HSE06 gives FeCuO2 (Pna21) a cell volume V (16 atoms) of 191.7 Å³. r²SCAN+rVV10 predicts that C3H6O2 (P21/c) has a volume of the conventional unit cell (44 atoms) of 360.8 Å³ and a volume per atom of 8.200 Å³. r2SCAN predicts that TaHfB4 (Immm) has a volume of the conventional unit cell of 113.5 Å³, a number of atoms in the cell of 12 and a volume per atom of 9.456 Å³. HSE06 predicts that HgCdSe2 (I-42d) has a unit cell volume (16 atoms) of 468.3 Å³. r2SCAN gives Ru2ReSi (Fm-3m) (remark: doubtful) a unit cell volume (Z = 4) of 222.3 Å³. r²SCAN+rVV10 gives BiCs (P21/c) a unit cell volume of 783.4 Å³ and a number of atoms in the cell of 16. r2SCAN gives LiCuC2N2 (R-3m) a unit cell volume (hexagonal axes, 18 atoms) of 241.0 Å³ and a volume per atom of 13.39 Å³. r²SCAN+rVV10 gives Al7GaSb8 (P3m1) a unit cell volume (16 atoms) of 465.6 Å³. PBEsol gives PbGeSi (Imma) a unit cell volume (12 atoms) of 325.3 Å³. r²SCAN+rVV10 predicts that In15BSb16 (Cm) has a conventional cell volume (64 atoms) of 2138 Å³. r2SCAN gives ScNaK2F6 (I4/m) a unit-cell volume (20 atoms) of 298.7 Å³. LDA predicts that Au2SrBaP2 (Imm2) has a unit cell volume (24 atoms) of 560.5 Å³. SevenNet-0 (machine-learned potential) gives Li4OBr2 (I4/mmm) a conventional cell volume (14 atoms) of 218.0 Å³ and a volume per atom of 15.57 Å³. r2SCAN predicts that W (Im-3m) has a unit cell volume (2 atoms) of 31.81 Å³. r2SCAN predicts that double perovskite MoCaSr2O6 has a cell volume V of 276.0 Å³ and a number of atoms in the cell of 20. SevenNet-l3i5+D3(BJ) (machine-learned potential) predicts that GeSi2N4 (Pm) has a cell volume (Z = 2) of 154.9 Å³. r2SCAN gives HfIn2S3 (P21/m) a volume of the unit cell of 305.4 Å³, a number of atoms in the cell of 12 and a volume per atom of 25.45 Å³. optB86b-vdW gives Y3N2 (R-3m) a conventional cell volume (hexagonal axes, Z = 3) of 273.8 Å³. PBEsol gives Sc3CuS3Te2 (P-62m) a cell volume V of 287.1 Å³, a number of atoms in the cell of 9 and a volume per atom of 31.90 Å³. HSEsol predicts that CuIrTi (Cmcm) has a cell volume V (Z = 4) of 163.4 Å³ and a volume per atom of 13.61 Å³. MACE-MPA-0 (machine-learned potential) predicts that Pt2ZnSi2 (C2/m) has a unit-cell volume (10 atoms) of 163.1 Å³. vdW-DF3-opt2 predicts that TiGeTe4 (Cmc21) has a volume of the unit cell (24 atoms) of 665.3 Å³. r2SCAN gives BaNi3 (R-3m) a volume of the conventional unit cell (hexagonal axes, Z = 3) of 230.3 Å³ and a volume per atom of 19.19 Å³. PBEsol predicts that dhcp Co has a conventional cell volume (4 atoms) of 41.56 Å³.